Simulation summary

rhombohedral Ba$_3$Au$_2$In$_7$ (space group R$\bar{3}$m)
functional: r²SCAN
volume of the conventional unit cell (hexagonal axes, 36 atoms): 1023 Å³
volume per atom: 28.41 Å³

NbWRu2Ni4Si10 (space group C2)
functional: GGA-PBEsol
volume of the conventional unit cell: 511.8 Å³
number of atoms in the cell: 36

triclinic Ga$_4$AlAs$_2$N$_3$ (space group P1)
functional: r²SCAN
unit cell volume: 149.1 Å³
number of atoms in the cell: 10
volume per atom: 14.91 Å³

tetragonal Ga$_3$BN$_2$P$_2$ (space group P$\bar{4}$m2)
functional: MACE-MPA-0 (machine-learned potential)
unit cell volume (8 atoms): 110.6 Å³

trigonal Bi$_4$As$_2$S$_3$ (space group P$\bar{3}$m1)
functional: r2SCAN+rVV10
volume of the unit cell: 237.3 Å³
number of atoms in the cell: 9
volume per atom: 26.37 Å³

orthorhombic V$_2$CuGa (space group Ama2)
functional: MACE-MPA-0 (machine-learned potential)
conventional cell volume (16 atoms): 213.9 Å³

orthorhombic Y$_5$ScMg$_6$ (space group Cmmm)
functional: r²SCAN
unit cell volume (24 atoms): 648.5 Å³

U2O2Se (space group P-3m1)
functional: r²SCAN
cell volume V: 94.20 Å³
number of atoms in the cell: 5